Compound  Symmetry  Theory  Remark  Result
CoAs  P63/mmc  DFT (LDA)  -  unit cell volume (Z = 2) 51.81 Å³
Ti$_2$NbMo  Fm$\bar{3}$m, cubic  DFT-PBE  -  unit cell volume (16 atoms) 265.8 Å³; volume per atom 16.61 Å³
LiZrCu$_3$Au  R3m, rhombohedral  MACE-MPA-0 (machine-learned potential)  -  unit cell volume (hexagonal axes) 277.1 Å³; number of atoms in the cell 18
AgBiSnS4  Imma  DFT-r2SCAN  -  cell volume V (28 atoms) 689.5 Å³
lanthanum orthoantimonate  P2$_1$/c, monoclinic  r2SCAN+rVV10  -  unit cell volume 349.2 Å³; number of formula units Z 4
K$_3$SrF$_5$  Cmcm, orthorhombic  DFT-r2SCAN  -  unit cell volume 697.0 Å³; number of formula units Z 4
Th2Fe8Co9  R-3m  DFT-r2SCAN  -  cell volume (hexagonal axes) 768.9 Å³; number of atoms in the cell 57
Ca$_2$RhVO$_6$  P2$_1$/c, monoclinic  r2SCAN+U  -  unit cell volume (Z = 2) 217.8 Å³; volume per atom 10.89 Å³
YCuSi$_3$  P2/m, monoclinic  DFT-PBEsol  -  conventional cell volume (Z = 2) 166.4 Å³
olivine-type Cd2GeO4  Pnma  DFT-r2SCAN  -  unit-cell volume 385.0 Å³; number of formula units Z 4
Y$_6$Al$_2$O  Fm$\bar{3}$m, cubic  DFT-r2SCAN  -  unit cell volume (Z = 4) 876.2 Å³
Bi2GeTe4  R3m  r2SCAN+rVV10  -  cell volume V (hexagonal axes, 21 atoms) 694.5 Å³
IrRu$_3$  Cmmm, orthorhombic  DFT (LDA)  -  unit cell volume 106.6 Å³; number of formula units Z 2
RuAl$_3$  Pm$\bar{3}$n, cubic  DFT-r2SCAN  -  unit cell volume (Z = 2) 115.4 Å³
SrSnTeO$_6$  P312, trigonal  DFT-HSE06  -  unit cell volume (Z = 1) 131.3 Å³
FeTe  P63/mmc  MACE-MPA-0 (machine-learned potential)  -  unit-cell volume 73.98 Å³; number of formula units Z 2; volume per atom 18.50 Å³
ScB12  Fm-3m  DFT-PBEsol  -  unit-cell volume (52 atoms) 400.9 Å³
ZnCd$_2$WN$_4$  Pc, monoclinic  PET-OMat-S (machine-learned potential)  -  conventional cell volume 234.7 Å³; number of formula units Z 2
magnesium monosulfide  F$\bar{4}$3m, cubic  DFT-r2SCAN  -  cell volume V (8 atoms) 181.5 Å³
SnGeS$_2$Se$_2$  C2/m, monoclinic  r2SCAN+D3(BJ)  -  cell volume (12 atoms) 276.2 Å³
Na$_2$FeS$_2$  Ibam, orthorhombic  DFT-PBE  -  unit cell volume (Z = 4) 415.0 Å³; volume per atom 20.75 Å³
Ca$_2$RhPt$_3$  R$\bar{3}$m, rhombohedral  optB88-vdW  -  conventional cell volume (hexagonal axes) 337.4 Å³; number of atoms in the cell 18
Ti$_4$Ta$_7$Mn  P4/mmm, tetragonal  DFT-r2SCAN  -  volume of the unit cell (Z = 1) 208.9 Å³
CdNiSnSe$_4$  I$\bar{4}$, tetragonal  SCAN+rVV10  not the ground state  unit cell volume (14 atoms) 362.3 Å³; volume per atom 25.88 Å³
NaAuSe  Pnma, orthorhombic  r2SCAN+rVV10  -  unit cell volume (Z = 4) 297.2 Å³; volume per atom 24.77 Å³
Ge$_2$MoO$_6$  C2/c, monoclinic  r2SCAN+U  -  conventional cell volume (Z = 4) 475.9 Å³
Zn3P2  Pn-3m  DFT-r2SCAN  -  unit cell volume 180.0 Å³; number of formula units Z 2
IrRhAu$_4$Zn$_{10}$  Cmmm, orthorhombic  DFT-PBEsol  -  cell volume (Z = 2) 461.2 Å³; volume per atom 14.41 Å³
Na$_2$OsBr$_6$  Fm$\bar{3}$m, cubic  DFT (LDA)  doubtful  cell volume V (Z = 4) 941.2 Å³
La$_2$NiZn  Fm$\bar{3}$m, cubic  BLYP  -  unit-cell volume (Z = 4) 418.5 Å³
Tl$_2$SbBi  P$\bar{4}$m2, tetragonal  rev-vdW-DF2  -  volume of the conventional unit cell 164.9 Å³; number of atoms in the cell 4
Hf$_3$TiMo$_2$Pt$_2$  I4mm, tetragonal  MACE-MPA-0 (machine-learned potential)  -  cell volume 281.9 Å³; number of formula units Z 2